Computed values

According to DFT (r2SCAN), RuPN (space group #8) has a unit cell volume of 277.6 Å³ and a number of atoms in the cell of 24.
At the DFT (r2SCAN) level, Nb3Ir4Ga (space group P4/mmm) shows a volume of the conventional unit cell of 122.6 Å³ and a number of atoms in the cell of 8.
According to rVV10, ferroelectric lithium metatantalate (space group #161) has a volume of the unit cell (hexagonal axes, Z = 6) of 325.2 Å³.
According to DFT (r2SCAN), intermetallic Hf$_5$NiSn$_3$ (space group #193) has a volume of the unit cell of 364.0 Å³, a number of atoms in the cell of 18 and a volume per atom of 20.22 Å³.
At the r2SCAN+rVV10 level, SnVO3F (space group P21) shows a unit-cell volume (Z = 12) of 820.1 Å³.
According to r2SCAN+SOC, intermetallic CuAuSn (space group #139) has a volume of the unit cell (Z = 4) of 215.7 Å³ and a volume per atom of 17.97 Å³.
At the hybrid DFT (HSE06) level, intermetallic La$_3$Pd$_4$Cu$_4$ (space group #71) shows a unit cell volume (22 atoms) of 437.0 Å³ and a volume per atom of 19.86 Å³.
According to WC, B1 yttrium(III) nitride has a volume of the unit cell of 115.1 Å³ and a number of formula units Z of 4.
According to DFT (PBEsol), CoNi5 (space group P-6m2) has a conventional cell volume (Z = 1) of 62.43 Å³ and a volume per atom of 10.41 Å³.
According to DFT (r2SCAN), InS (space group Pnnm) has a unit-cell volume of 199.8 Å³ and a number of atoms in the cell of 8.
According to DFT (r2SCAN), ordered Ba$_{0.5}$Sr$_{0.5}$MoO$_3$ (space group #123) has a unit cell volume of 130.0 Å³, a number of atoms in the cell of 10 and a volume per atom of 13.00 Å³.
At the DFT (r2SCAN) level, Pb$_2$Cu$_3$PdO$_7$ (lead copper palladium oxide) (space group #10) shows a unit-cell volume of 331.5 Å³ and a number of formula units Z of 2.
According to r2SCAN+rVV10, SiSe (space group Fm-3m) has a unit-cell volume of 159.5 Å³ and a number of formula units Z of 4.
At the DFT (PBEsol) level, intermetallic CaYNiGa$_3$ (space group #115) shows a unit cell volume (Z = 2) of 238.8 Å³ and a volume per atom of 19.90 Å³.
According to r2SCAN+rVV10, As (arsenic) (space group #166) has a unit-cell volume (hexagonal axes, 12 atoms) of 285.0 Å³.
At the PET-OMAD-S (machine-learned potential) level, intermetallic Ir$_3$Rh$_2$Cu$_2$ (space group #44) shows a cell volume of 184.9 Å³ and a number of atoms in the cell of 14.